TiNiCuAl in F-43m
functional: PET-OMat-S (machine-learned potential)
conventional cell volume (Z = 4): 210.3 Å³
volume per atom: 13.14 Å³

LaCu13 in Fm-3c
functional: r2SCAN
conventional cell volume: 1508 Å³
number of formula units Z: 8

Cd2AsI in I-42d
functional: AM05
conventional cell volume (16 atoms): 538.1 Å³

HfPdAgSn in F-43m
functional: HSE06
conventional cell volume (16 atoms): 295.2 Å³